DFT results

50HfO2-33TiO2-17WO3 glass (mol%); r2SCAN+rVV10 (remark: a learned potential made the glass; this method failed its lab check; its conductivities tend to be low); Allen-Feldman thermal conductivity at 300 K 0.736 W/(m K); thermal diffusivity at 300 K 0.308 mm²/s
Hf2NbAl (space group P4/mmm), neutral Nb_Al, relative to the pure elements, supercell of 32 atoms; optPBE-vdW (remark: doubtful: it includes the strain energy of another functional's geometry); formation energy 1.5 eV
V2Ru3Si2 (space group R3m); HSE06 hybrid DFT; computed band gap 0.8 eV
Pd2AuTe4 (space group C2/m); r2SCAN+rVV10; interband ε2 (3 eV) 6.8; interband ε2 (5 eV) 6.3
Ge2ON2 (space group Imm2); r2SCAN meta-GGA; vibrational free energy (50 K) 86 meV/atom; vibrational free energy (100 K) 85 meV/atom; vibrational free energy (200 K) 78 meV/atom; vibrational free energy (298 K) 65 meV/atom; vibrational free energy (600 K) -8 meV/atom; vibrational free energy (1000 K) -156 meV/atom
C10H6Se2 (space group P-1), at a pressure of 1.5 GPa; r2SCAN+rVV10; hole mass (harmonic mean over directions) 1.621 m_e
Hf2InP (space group R3m); r2SCAN meta-GGA; colour CIELAB (L*) 76; colour CIELAB (a*) 1; colour CIELAB (b*) 0.00; colour CIELAB (C*) 1
NaBeAs (space group P4/nmm); HSE06 hybrid DFT; computed band gap 2.0 eV
Pt3Ni3Ge2Si4 (space group Pmm2), As_Si (site 3 of 4), site fraction 1/16; PET-OMat-S (machine-learned potential); substitution energy 0.8 eV
ordered Mg0.125Zn0.875O (space group P3m1); r2SCAN meta-GGA; mean linear thermal expansion at 300 K 4.0 ppm/K; mean linear thermal expansion from 300 to 1000 K 5.6 ppm/K; fully quasi harmonic thermal expansion at 300 K 4.1 ppm/K; mean Gruneisen parameter at 300 K 0.62; thermal pressure at 300 K 1.7 MPa/K; zero point swelling 0.73 % of volume
CaBeO2 (space group I-42d); a fit to the RPA's screening (on r2SCAN's bands); inverse range of the screening 1.48 Å⁻¹
CaZnOS (space group P63mc); r2SCAN meta-GGA; formation energy -2.1 eV/atom
MnNi6As (space group P4/mmm); r2SCAN+rVV10; largest atomic moment 3.54 μB; magnetisation 0.91 T; size of the spin polarisation at Fermi level 28 %; lead of parallel spins over the best other order 33 meV per magnetic atom
α-ThSi2-type LaSi2; r2SCAN meta-GGA; nearest neighbours (Si–Si) 2.33 Å; nearest neighbours (La–Si) 3.14 Å
C16H11Cl4CsO6 (space group P-1), holes; r2SCAN with spin–orbit coupling (remark: The holes are so heavy that they may hop rather than move in bands, which the calculation assumes); highest power factor over relaxation time (300 K) 7.7 ×10¹⁰ W/(m K² s); highest power factor over relaxation time (600 K) 8.1 ×10¹⁰ W/(m K² s); highest power factor over relaxation time (900 K) 7.0 ×10¹⁰ W/(m K² s)
CaSc5Au6 (space group Immm); r2SCAN meta-GGA; volume 20 Å³/atom
Hf4ZrC4 (space group I4/m); r2SCAN meta-GGA; permittivity at 633 nm (ε1) 4.9; permittivity at 633 nm (ε2) 21
BeSnP2 (space group I-42d); r2SCAN meta-GGA; distance to the next valence band 0.00 eV
ordered Ga0.5Al1.5NP (space group P3m1), +4.5% equibiaxial strain in (0001); r2SCAN meta-GGA (remark: without LO-TO splitting); highest zone-center phonon frequency 700 cm-1
NiPdCu2 (space group P4/mmm); r2SCAN meta-GGA; formation energy 0.0 eV/atom
Cs2MnAlS4 (space group Fddd); HSE06 hybrid DFT; computed least direct gap 1.33 eV
KSnAs (space group P63mc), calculated at 300 K; r2SCAN+rVV10; lattice thermal conductivity (a) 4.0 W/(m K); lattice thermal conductivity (b) 4.0 W/(m K); lattice thermal conductivity (c) 2.2 W/(m K)
CoGaCr4S8 (space group F-43m); r2SCAN and PBEsol+U; electronic permittivity 12.6; ionic permittivity 2.66; refractive index 3.55; birefringence 0.000; reflectance below the gap 0.314; electronic polarisability 46.6 Å³ per formula unit
Sr6ZnIr2O12 (space group C2/m); r2SCAN meta-GGA; sizes of spin moments (with spin-orbit coupling, Ir) 0.69 μB